Crystal & Space group & Case & Functional & Remark & Result \\
\hline
ZnMgSrF6 & #149 & -0.5% biaxial strain in the (0001) plane & r2SCAN meta-GGA & - & total energy per atom referenced to zero strain 0.412 meV/atom; mean in-plane stress σ_∥ (positive = tensile) -0.551 GPa \\
ZnHg4SeTe4 & #160 & -1% uniaxial strain along [0001] & GAM & doubtful: the differences between the cells may be largely numerical noise or rounding & total energy per atom referenced to zero strain 0.608 meV/atom \\
Au5Pt & #189 & -3% uniaxial strain along [1-100], other dimensions held & EAM (force field) & - & total energy per atom referenced to zero strain 11.83 meV/atom; longitudinal stress in uniaxial tension (+) or compression (−) -7.474 GPa \\
Ca3SeC3 & #65 & +1.5% uniaxial strain along [010] & PBEsol+D4 & - & total energy per atom referenced to zero strain 2.273 meV/atom; longitudinal stress in uniaxial tension (+) or compression (−) 2.376 GPa \\
MoW2Se4Te2 & #156 & +1.5% biaxial strain in the (0001) plane, other dimensions held & SevenNet-0+D3(BJ) (machine-learned potential) & - & total energy per atom referenced to zero strain 6.415 meV/atom; mean in-plane stress σ_∥ (positive = tensile) 3.023 GPa \\
ε-Ti2N & #136 & +1.2% biaxial strain in the (100) plane & GFN1-xTB (tight binding) & - & total energy per atom referenced to zero strain -77.77 meV/atom; mean in-plane stress σ_∥ (positive = tensile) -3.240 GPa \\
ordered Hf0.5Zr0.5S2 & #12 & -4.5% uniaxial strain along [010] & PET-MAD-S 1.6+D3(BJ) (machine-learned potential) & - & total energy per atom referenced to zero strain 20.53 meV/atom; longitudinal stress in uniaxial tension (+) or compression (−) -6.431 GPa \\
GdCsO2 & #194 & +1.5% biaxial strain in the (0001) plane & MACE-MPA-0+D3(BJ) (machine-learned potential) & - & total energy per atom referenced to zero strain 4.980 meV/atom; mean in-plane stress σ_∥ (positive = tensile) 2.756 GPa \\
B2NP & #156 & +1.5% biaxial strain in the (11-20) plane & DFT (PBEsol) & - & total energy per atom referenced to zero strain 6.941 meV/atom; mean in-plane stress σ_∥ (positive = tensile) 8.354 GPa \\
Zr2Pt2GaBi & I-42d & +2% biaxial strain in the (110) plane & PET-OMAD-S (machine-learned potential) & - & total energy per atom referenced to zero strain 11.46 meV/atom; mean in-plane stress σ_∥ (positive = tensile) 4.195 GPa \\
KAg2SbSe4 & I-42m & +0.5% biaxial strain in the (100) plane & r2SCAN meta-GGA & - & total energy per atom referenced to zero strain 0.039 meV/atom; mean in-plane stress σ_∥ (positive = tensile) 0.099 GPa \\
ordered Hf0.5Zr0.5O2 & #7 & +1% biaxial strain in the (001) plane & DFT (PBEsol) & - & total energy per atom referenced to zero strain 2.934 meV/atom; mean in-plane stress σ_∥ (positive = tensile) 4.223 GPa \\
CuCsAs & #12 & -1.5% biaxial strain in the (100) plane & PET-OMAD-S (machine-learned potential) & - & total energy per atom referenced to zero strain 2.405 meV/atom; mean in-plane stress σ_∥ (positive = tensile) -0.885 GPa \\
ordered Ga0.5Al0.5P & #166 & +3% biaxial strain in the (0001) plane & PET-OMAD-S (machine-learned potential) & - & total energy per atom referenced to zero strain 17.75 meV/atom; mean in-plane stress σ_∥ (positive = tensile) 4.393 GPa \\
IrNaTe2 & #194 & +1.5% biaxial strain in the (0001) plane & DFT (PBEsol) & - & total energy per atom referenced to zero strain 4.358 meV/atom; mean in-plane stress σ_∥ (positive = tensile) 1.794 GPa \\
ordered Ba0.8Sr0.2O & #87 & +3.38% shear strain between [110] and [001] & rigid-ion Morse (force field) & - & total energy per atom referenced to zero strain 1.333 meV/atom; shear stress τ 0.631 GPa \\
Ga4AlInN6 & Cmmm & +1.6% uniaxial strain along [001] & DFT (PBEsol) & - & total energy per atom referenced to zero strain 1.812 meV/atom; longitudinal stress in uniaxial tension (+) or compression (−) 3.605 GPa \\
Mo2WS2Se4 & #8 & +2.4% uniaxial strain along [010], other dimensions held & rVV10 & - & total energy per atom referenced to zero strain 6.198 meV/atom; longitudinal stress in uniaxial tension (+) or compression (−) 3.927 GPa \\
AlAg8 & #139 & -1.5% biaxial strain in the (110) plane & SevenNet-l3i5 (machine-learned potential) & - & total energy per atom referenced to zero strain 1.806 meV/atom; mean in-plane stress σ_∥ (positive = tensile) -1.149 GPa \\
In4PtIrBa2 & #38 & +2% uniaxial strain along [010], other dimensions held & DFT (PBEsol) & - & total energy per atom referenced to zero strain 3.391 meV/atom; longitudinal stress in uniaxial tension (+) or compression (−) 2.173 GPa \\
NaFe2Sb2 & I4/mmm & +1.6% uniaxial strain along [100] & PET-OMat-S (machine-learned potential) & - & total energy per atom referenced to zero strain -0.050 meV/atom; longitudinal stress in uniaxial tension (+) or compression (−) 0.031 GPa \\
Mo2SSe2Te & Pm & +2% biaxial strain in the (001) plane, other dimensions held & DFT-LDA & - & total energy per atom referenced to zero strain 10.70 meV/atom; mean in-plane stress σ_∥ (positive = tensile) 4.300 GPa \\
SnSi7 & R3 & +3% biaxial strain in the (0001) plane & DFT (PBEsol) & - & total energy per atom referenced to zero strain 15.39 meV/atom; mean in-plane stress σ_∥ (positive = tensile) 4.000 GPa \\
GeSi5 & P2/c & +3% biaxial strain in the (001) plane & r2SCAN meta-GGA & - & total energy per atom referenced to zero strain 19.31 meV/atom; mean in-plane stress σ_∥ (positive = tensile) 4.836 GPa \\